DFT results

Sn<sub>4</sub>AuCuPd<sub>4</sub> in C2/m, monoclinic | DFT-PBEsol | cell volume per atom 19 Å³/atom